Crystal; Symmetry; Case; Functional; Wavenumber of the lowest-lying optical phonon at the Brillouin zone centre (negative if imaginary) [cm^-1]
Ti4N3; Cmmm; -2.25% uniaxial strain along [010], other dimensions held; DFT (PBEsol); 237.2